Within r2SCAN+rVV10, K₃H₂Cl (P3̄m1) is found to have a formation energy per atom of -1.0 eV atom⁻¹.
Na2LiCuBr5 (Cmc21) was studied in r2SCAN+U+rVV10, where its formation energy per atom equals -1.3 eV atom⁻¹.